DFT results

delafossite CuInO2, conduction electrons | PBEsol on HSE06 bands | DOS effective mass including valley degeneracy at 300 K 0.46 m_0 | effective DOS N_eff (T = 300 K) 0.79 ×10¹⁹ per cm³ | calculated Seebeck coefficient S at 300 K and 1 × 10¹⁸ cm⁻³ -340 μV K⁻¹ | calculated maximum power factor S²σ at T = 300 K 6.4 μW/(cm K²) | ε_∞ 4.80 | static relative permittivity 8.2